Mn2FeAl(112) slab (Imm2), terminated by Mn2FeAl over Mn2FeAl by DFT (r2SCAN) → mean surface energy 1.93 J/m², mean tensile surface stress averaged over directions 0.2 N/m
Ti5Si3C(0001) slab (P63/mcm), terminated by Ti2C over Ti3Si3 and, on the other side, terminated by Ti3Si3 over Ti2C by DFT (r2SCAN) → mean surface energy 2.29 J/m², mean tensile surface stress averaged over directions -0.1 N/m
BiB2O4F(2-1-11) slab (P32), terminated by O over BO and, on the other side, terminated by O over O and O by DFT (r2SCAN) → mean surface energy 0.67 J/m², filled surface states above valence top 0.75 eV, empty surface states below conduction bottom 0.55 eV, mean tensile surface stress averaged over directions -0.2 N/m
Sr7CaPt2O12(11-20) slab (R32), terminated by 2 Sr over 2 O by DFT (r2SCAN) → mean surface energy 0.95 J/m², empty surface states below conduction bottom 0.27 eV, mean tensile surface stress averaged over directions 0.8 N/m
YAl3Cl12(10-12) slab (P3112), terminated by Cl over 2 Cl and, on the other side, terminated by Cl over Cl and 2 Cl by r²SCAN+rVV10 → mean surface energy 0.20 J/m², filled surface states above valence top 1.03 eV, empty surface states below conduction bottom 0.60 eV, mean tensile surface stress averaged over directions 0.0 N/m
TiW5(010) slab (Cmmm), terminated by 2 W over 2 W and, on the other side, terminated by TiW over 2 W by DFT (r2SCAN) → mean surface energy 3.85 J/m², mean tensile surface stress averaged over directions 2.6 N/m
L12 Pt3Ag (Pm-3m), (110) surface, ending in 2 Pt over PtAg and, on the other side, ending in PtAg over 2 Pt by DFT (r2SCAN) → mean surface energy 1.80 J/m², mean tensile surface stress averaged over directions 2.1 N/m
bismuth platinate pyrochlore(110) slab, terminated by 2 O over BiPt and, on the other side, terminated by BiPtO3 over 2 O by DFT (r2SCAN) → mean surface energy 0.95 J/m², mean tensile surface stress averaged over directions -0.2 N/m
Cu2InAlSe4(102) slab (I-4), terminated by Se over Cu2InAlSe2 by DFT (r2SCAN) → mean surface energy 0.49 J/m², filled surface states above valence top 0.17 eV, mean tensile surface stress averaged over directions 0.4 N/m
ScNiRu(001) slab (Imma), terminated by 2 Ni over Sc and, on the other side, terminated by Sc over 2 Ru by DFT (r2SCAN) → mean surface energy 2.17 J/m², mean tensile surface stress averaged over directions 2.2 N/m
MgCr6P4(10-10) slab (P-6m2), terminated by Cr over 2 P and, on the other side, terminated by Mg over 2 Cr by DFT (r2SCAN) → mean surface energy 1.60 J/m², mean tensile surface stress averaged over directions -0.3 N/m
Ca2Pt4Ga3Al(101) slab (P-4m2), terminated by half a plane of Ca over PtAl and, on the other side, terminated by half a plane of Ca over PtGa by DFT (r2SCAN) → mean surface energy 1.26 J/m², mean tensile surface stress averaged over directions 1.3 N/m
TiSb2 (titanium diantimonide) (I4/mcm), (110) face, terminated by 2 Sb over Sb and, on the other side, terminated by Sb over 2 Ti by DFT (r2SCAN) → mean surface energy 0.99 J/m², mean tensile surface stress averaged over directions 2.2 N/m
14H-carborundum(10-10) slab, terminated by SiC (out of Si5C5) over Si3C3 (out of Si5C5) and Si4C4 and, on the other side, terminated by Si2C2 (out of Si5C5) over Si4C4 (out of Si5C5) and Si4C4 by DFT (r2SCAN) → mean surface energy 3.76 J/m², mean tensile surface stress averaged over directions -0.9 N/m [measured: SiC (phase not stated): mean surface energy = 2.8 J/m² (ceramic)]
DyAu3Al7(01-12) slab (R-3c), terminated by Au over Al and Dy and, on the other side, terminated by Al over Al and AuAl by DFT (r2SCAN) → mean surface energy 1.39 J/m², mean tensile surface stress averaged over directions 1.2 N/m
Sr6Cr2RuO12 (C2/m), (110) surface, ending in O over Sr, O, CrO, O, Sr, O, Sr, O and RuO and, on the other side, ending in Sr over O, CrO, O, Sr, O, Sr, O and RuO by DFT (r2SCAN) → mean surface energy 1.10 J/m², mean tensile surface stress averaged over directions 0.4 N/m
HoB12 (holmium dodecaboride) (Fm-3m), (100) face, terminated by 4 B over 4 B and, on the other side, terminated by HoB4 over 4 B by DFT (r2SCAN) → mean surface energy 2.73 J/m², mean tensile surface stress averaged over directions 2.1 N/m
Ca2AgSi3(010) slab (Fmmm), terminated by AgSi3 over 2 Ca and, on the other side, terminated by 2 Ca over AgSi3 by DFT (r2SCAN) → mean surface energy 1.21 J/m², mean tensile surface stress averaged over directions 0.0 N/m
Ag2CuPSe4(001) slab (I-4), terminated by Ag (out of AgCu) over 2 Se and, on the other side, terminated by Cu (out of AgCu) over 2 Se by DFT (r2SCAN) → mean surface energy 0.26 J/m², mean tensile surface stress averaged over directions 0.4 N/m
beta1-Cu3Al (Fm-3m), (100) surface, ending in 2 Cu over CuAl and, on the other side, ending in CuAl over 2 Cu by DFT (r2SCAN) → mean surface energy 1.85 J/m², mean tensile surface stress averaged over directions 2.3 N/m
NdCoC2(001) slab (Cc), terminated by half a plane of Nd over Co and, on the other side, terminated by half a plane of Nd over C by DFT (r2SCAN) → mean surface energy 2.32 J/m², mean tensile surface stress averaged over directions -0.1 N/m
Nb3Ru5B2(110) slab (P4/mbm), terminated by B over NbRu2 and, on the other side, terminated by 2 Ru over Nb2Ru2B2 by DFT (r2SCAN) → mean surface energy 3.04 J/m², mean tensile surface stress averaged over directions 1.9 N/m